Simulation summary

Crystal  Space group  Theory  Result
tetragonal niobium silicide Nb2Si  I4/mcm, #140  r2SCAN meta-GGA  unit cell volume 195.6 Å³; number of atoms in the cell 12
triclinic K2Mg2CuAgSe4  P-1, #2  PET-OMat-S (machine-learned potential)  unit cell volume (Z = 1) 279.6 Å³
triclinic Bi12MoSb11Te36  P1, #1  r²SCAN+rVV10  unit cell volume 2024 Å³; number of formula units Z 1
monoclinic BiHgS2Cl  P21/m, #11  vdW-DF3-opt2  unit cell volume (10 atoms) 257.7 Å³
tetragonal sodium iridium gallium arsenide NaIr2GaAs  P4/nmm, #129  r2SCAN meta-GGA  unit cell volume (10 atoms) 173.2 Å³; volume per atom 17.32 Å³
cubic perovskite lead metastannate  Pm-3m, #221  DFT (PBE)  unit cell volume 69.67 Å³; number of atoms in the cell 5
orthorhombic calcium magnesium sulfide CaMgS2  Cmcm, #63  DFT (PBEsol)  unit cell volume (16 atoms) 348.0 Å³; volume per atom 21.75 Å³
tetragonal sodium lithium vanadium oxide NaLi2VO4  I-42m, #121  MS2  unit cell volume (Z = 2) 180.5 Å³; volume per atom 11.28 Å³
tetragonal intermetallic SrCaCd  P4/nmm, #129  DFT (PBEsol)  unit cell volume (Z = 2) 215.3 Å³; volume per atom 35.88 Å³
rhombohedral zinc tin nitride  R-3m, #166  HSE06 hybrid DFT  unit cell volume (hexagonal axes) 133.9 Å³; number of formula units Z 3
cubic BaSrHfSnO6  F-43m, #216  DFT (PBEsol)  unit cell volume (40 atoms) 555.8 Å³; volume per atom 13.90 Å³
hexagonal nickel monogermanide  P63/mmc, #194  DFT (PBEsol)  unit cell volume 54.51 Å³; number of formula units Z 2